| Compound | Symmetry | Functional | Result |
|---|---|---|---|
| ScMoB2 | Amm2 | GGA-PBEsol | cell volume V 89.28 Å³; number of formula units Z 2; volume per atom 11.16 Å³ |
| Cu3O4 | Cmmm | r²SCAN+U+rVV10 | cell volume V 166.3 Å³; number of formula units Z 2 |
| CsNaAl2Te2S2 | P-1 | r²SCAN+rVV10 | cell volume V (16 atoms) 505.1 Å³ |
| NiPt3Si8 | Pm-3m | PET-OMAD-S (machine-learned potential) | cell volume V 182.1 Å³; number of formula units Z 1; volume per atom 15.18 Å³ |
| TaVP | Pnma | r²SCAN | cell volume V 165.5 Å³; number of formula units Z 4; volume per atom 13.79 Å³ |
| Pb3(B3O7)(NO3) | Pnma | HSE | cell volume V (68 atoms) 952.7 Å³; volume per atom 14.01 Å³ |
| CrMnOsGa | F-43m | r²SCAN | cell volume V (Z = 4) 219.0 Å³ |
| NiAs-type MoN | - | HSE | cell volume V (Z = 2) 38.94 Å³ |
| ZrTiN | C2/m | r²SCAN | cell volume V (Z = 4) 172.7 Å³ |
| LaZnAl | Imma | r²SCAN+SOC | cell volume V 258.7 Å³; number of atoms in the cell 12 |
| RbLiHfTeO6 | R3 | r²SCAN+rVV10 | cell volume V (hexagonal axes) 379.5 Å³; number of atoms in the cell 30 |
| FeAlO3 | R3c | r²SCAN+U | cell volume V (hexagonal axes, 30 atoms) 278.1 Å³; volume per atom 9.270 Å³ |